Calculated properties

PbCs (#142) by r²SCAN -> E_above_hull 0.0 meV/atom, cohesive energy Ec 2.16 eV atom⁻¹, crystal density 5.76 g/cm3, heat of formation with spin-orbit effects included -0.431 eV atom⁻¹
Ta2Cr2O11 (#166) by HSE06 -> calculated lowest direct bandgap 3.18 eV, calculated Eg^SOC 3.11 eV, calculated SOC-corrected minimum direct gap 3.11 eV